Computed values

With GGA-PBE, we obtain for diamond cubic Si in Fd-3m (at 4 GPa) (remark: doubtful) a mean coefficient of linear thermal expansion at T = 300 K of 1.659 10⁻⁶/K. As measured, Si (diamond, Fd-3m) at ambient pressure has a linear thermal expansion coefficient of 2.5 10⁻⁶/K (300 K).